{"formula": "collinsite (Ca2Mg(PO4)2·2H2O)", "xc": "r²SCAN", "formation energy [eV per atom]": -2.44}